First-principles data

rhombohedral KB2SbO6 (space group R-3, rhombohedral); r²SCAN+D3(BJ); conduction-band effective mass 0.81 m0
monoclinic PuBi2Na3S6 (space group C2/m, monoclinic); DFT (r2SCAN); conduction-band effective mass 10.00 m0
tetragonal GaLi2BO4 (space group I-4, tetragonal); DFT (r2SCAN); conduction-band effective mass 0.56 m0
trigonal AlPSiS (space group P3m1, trigonal); PBEsol+D3; conduction-band effective mass 0.51 m0